half-Heusler IrSbTi (space group F$\bar{4}$3m), element: Sb / r2SCAN, harmonic, at constant volume / isochoric heat capacity at 298 K from r2SCAN harmonic lattice dynamics: 69.6 J/(mol K)